Calculated properties

tetragonal Cu4MgP2 (space group P42/mnm) (biaxial ε∥ = -1.6%, (001) plane) was studied in HSE03, where its theoretical E_gap equals 0.0 eV. Within HSE, Na6CuF8 (space group I4/mmm) is found to have a theoretical E_gap of 4.5 eV. orthorhombic CaIrPtSn4Sr (space group Amm2) (biaxial ε∥ = +0.5%, (001) plane) was studied in BEEF-vdW, where its theoretical E_gap equals 0.0 eV. orthorhombic AgAu2Ta3Zn6 (space group Cmmm) was studied in GGA-PBEsol, where its theoretical E_gap equals 0.0 eV.